[r²SCAN] BiInF4 [C2/c], on the lattice of LuInF4: lowest optical phonon at the zone centre (negative if imaginary) = -85.65 cm⁻¹
[LDA] AcMgGeBr [R-3m] (remark: doubtful: it includes the strain energy of another functional's geometry): energy of formation = -1.18 eV/atom